## F-43m GaSb(110) on I4/mmm OsAl2(101), fit 2
r2SCAN+rVV10 results
W<sub>sep</sub>: 2.02 J m-2
minimum interfacial distance: 2.45 Å
interface dipole barrier: -0.100 eV

## Al<sub>2</sub>O<sub>3</sub>(100) (β-gallia structure) covered by La(111)
r2SCAN+rVV10 results
remark: this method failed its lab check
W<sub>sep</sub>: 0.76 J m-2
min(W<sub>sep</sub>, 2γ_metal): 0.76 J m-2
Young contact angle θ<sub>Y</sub>: 96 degrees

## SiC<sub>2</sub>N<sub>4</sub>(110) (Pn-3m)/HfSe<sub>2</sub>(0001) (P-3m1) interface
r2SCAN+rVV10 results
W<sub>sep</sub>: 0.13 J m-2
minimum interfacial distance: 2.17 Å
interface dipole barrier: -1.11 eV

## P-3m1 MgBr2(0001) on I4/mmm Cs2HgO2(001), fit 2
r2SCAN+rVV10 results
W<sub>sep</sub>: 0.159 J m-2
minimum interfacial distance: 3.68 Å
interface dipole barrier: 0.148 eV

## GaN(11−20) (wurtzite type) covered by Ba(110)
r2SCAN+rVV10 results
remark: this method failed its lab check
W<sub>sep</sub>: 1.52 J m-2
min(W<sub>sep</sub>, 2γ_metal): 0.80 J m-2
Young contact angle θ<sub>Y</sub>: 0 degrees

## P2/c InNbO4(010) on C2/c Ta2O5(110), fit 3
r2SCAN+rVV10 results
W<sub>sep</sub>: 1.23 J m-2
minimum interfacial distance: 2.03 Å
interface dipole barrier: 0.102 eV

## TaC(100) (Fm-3m)/YSi(010) (Cmcm) interface
r2SCAN+rVV10 results
W<sub>sep</sub>: 1.72 J m-2
minimum interfacial distance: 2.50 Å
contact potential difference (CPD): 1.11 eV

## TaO<sub>2</sub>(100) (P4<sub>2</sub>/mnm)/LaOCl(001) (P4/nmm) interface
r2SCAN+rVV10 results
remark: this method failed a lab check: work of separation
W<sub>sep</sub>: 0.52 J m-2

## Fe(110) (Im-3m)/XeF<sub>4</sub>(10-2) (P2<sub>1</sub>/c) interface
r2SCAN+rVV10 results
remark: this method failed a lab check: work of separation
W<sub>sep</sub>: 4.13 J m-2

## P63/mmc NiSb(0001) on R-3c Al6Ge5(11-20)
r2SCAN+rVV10 results
remark: this method failed a lab check: work of separation
W<sub>sep</sub>: 3.18 J m-2

## I-42m Cu2HgSiTe4(001) on I4/m Ga2Te5(121)
r2SCAN+rVV10 results
W<sub>sep</sub>: 0.41 J m-2
minimum interfacial distance: 2.46 Å
interface dipole barrier: -0.02 eV

## I4/mmm HfH2(101) on Fm-3m Na2Te(111)
r2SCAN+rVV10 results
remark: this method failed a lab check: work of separation
W<sub>sep</sub>: 0.39 J m-2

## CsICl<sub>2</sub>(10-11) (R-3m)/ThNiSn(110) (F-43m) interface
r2SCAN+rVV10 results
W<sub>sep</sub>: 2.28 J m-2
minimum interfacial distance: 2.40 Å
interface dipole barrier: 2.10 eV

## Mg<sub>2</sub>NF(101) (I4<sub>1</sub>/amd)/MgGeP<sub>2</sub>(110) (I-42d) interface
r2SCAN+rVV10 results
W<sub>sep</sub>: 1.23 J m-2
minimum interfacial distance: 1.85 Å
interface dipole barrier: -2.77 eV

## BaZrO<sub>3</sub>(100) (Pm-3m)/BaMg<sub>2</sub>P<sub>2</sub>(10-11) (P-3m1) interface
r2SCAN+rVV10 results
W<sub>sep</sub>: 1.45 J m-2
minimum interfacial distance: 2.12 Å
interface dipole barrier: -0.46 eV

## ZrAl<sub>3</sub>(001) (I4/mmm)/ZnSe<sub>2</sub>(100) (Pa-3) interface
r2SCAN+rVV10 results
remark: this method failed a lab check: work of separation
W<sub>sep</sub>: 2.09 J m-2

## Bi<sub>2</sub>Ir<sub>2</sub>O<sub>7</sub>(100) (Fd-3m)/Cr<sub>2</sub>O<sub>3</sub>(01-12) (R-3c) interface
r2SCAN+rVV10 results
remark: this method failed a lab check: work of separation
W<sub>sep</sub>: 1.31 J m-2

## NaCl(100) (Fm-3m)/AlInN<sub>2</sub>(100) (Pmc2<sub>1</sub>) [wurtzite (11-20)] interface
r2SCAN+rVV10 results
W<sub>sep</sub>: 1.12 J m-2
minimum interfacial distance: 2.29 Å
interface dipole barrier: -2.40 eV

## P63/mmc AuSn(10-10) on P4/mmm TiAl(001)
r2SCAN+rVV10 results
W<sub>sep</sub>: 3.31 J m-2
minimum interfacial distance: 2.73 Å
contact potential difference (CPD): -0.31 eV

## LaB<sub>6</sub>(111) (Pm-3m)/BaF<sub>2</sub>(111) (Fm-3m) interface
r2SCAN+rVV10 results
remark: this method failed a lab check: work of separation
W<sub>sep</sub>: 0.558 J m-2

## HfSe<sub>3</sub>(001) (P2<sub>1</sub>/m)/Ca<sub>3</sub>GeO(001) (Imma) interface
r2SCAN+rVV10 results
W<sub>sep</sub>: 1.29 J m-2
minimum interfacial distance: 2.93 Å

## GdTaO<sub>4</sub>(001) (P2/c)/GaP(110) (F-43m) interface
r2SCAN+rVV10 results
W<sub>sep</sub>: 0.741 J m-2
minimum interfacial distance: 1.92 Å
interface dipole barrier: -0.661 eV

## I4/mmm Sr2TiO4(001) on Cmme Pb2OClF(010)
r2SCAN+rVV10 results
W<sub>sep</sub>: 0.36 J m-2
minimum interfacial distance: 2.91 Å
interface dipole barrier: -0.71 eV

## HfSiO<sub>4</sub>(100) (I4<sub>1</sub>/amd)/TlSe(110) (I4/mcm) interface
r2SCAN+rVV10 results
W<sub>sep</sub>: 0.381 J m-2
minimum interfacial distance: 2.68 Å
interface dipole barrier: 0.292 eV

## Zn<sub>2</sub>SnO<sub>4</sub>(001) (Imma) [spinel (100)]/Cu<sub>2</sub>CdGeTe<sub>4</sub>(001) (I-42m) interface
r2SCAN+rVV10 results
W<sub>sep</sub>: 0.813 J m-2
minimum interfacial distance: 1.90 Å
interface dipole barrier: 0.0755 eV

## YMg(110) (Pm-3m)/As<sub>2</sub>Te<sub>3</sub>(201) (C2/m) interface
r2SCAN+rVV10 results
remark: this method failed a lab check: work of separation
W<sub>sep</sub>: 2.12 J m-2

## Pd<sub>16</sub>S<sub>7</sub>(110) (I-43m)/PdCoO<sub>2</sub>(0001) (R-3m) interface
r2SCAN+rVV10 results
W<sub>sep</sub>: 3.54 J m-2
minimum interfacial distance: 2.22 Å
contact potential difference (CPD): 0.932 eV

## YSi<sub>2</sub>(10-10) (P6/mmm)/GaAs(110) (F-43m) interface, coincidence cell 4
r2SCAN+rVV10 results
remark: this method failed a lab check: work of separation
W<sub>sep</sub>: 0.813 J m-2

## P213 ZrOS(110) on Pnma Sb2Se3(100)
r2SCAN+rVV10 results
W<sub>sep</sub>: 0.41 J m-2
minimum interfacial distance: 2.80 Å
interface dipole barrier: 0.63 eV

## TlSbTe<sub>2</sub>(0001) (R-3m)/Cu<sub>2</sub>CdSnTe<sub>4</sub>(101) (I-42m) interface
r2SCAN+rVV10 results
W<sub>sep</sub>: 0.535 J m-2
minimum interfacial distance: 3.06 Å
interface dipole barrier: -0.979 eV

## Cr<sub>2</sub>AlC(0001) (P6<sub>3</sub>/mmc)/W(111) (Im-3m) interface
r2SCAN+rVV10 results
W<sub>sep</sub>: 4.94 J m-2
minimum interfacial distance: 2.22 Å
contact potential difference (CPD): 0.37 eV

## Ag(100) (Fm-3m)/CaS(100) (Fm-3m) interface
r2SCAN+rVV10 results
remark: this method failed a lab check: work of separation
W<sub>sep</sub>: 0.775 J m-2